Computed values

1. BaSrFe4O8 (Imm2): r2SCAN+U hole effective mass along the a axis 2.3 mₑ, mh* (∥ b) 3.6 mₑ, hole effective mass along c 12 mₑ